r2SCAN meta-GGA run on parakeldyshite (Na2ZrSi2O7) in P-1 finished: vibrational entropy (50 K) = 13 J/(mol K), vibrational entropy (100 K) = 54 J/(mol K), vibrational entropy (200 K) = 144 J/(mol K), vibrational entropy (298 K) = 221 J/(mol K), vibrational entropy (600 K) = 389 J/(mol K), vibrational entropy (1000 K) = 532 J/(mol K)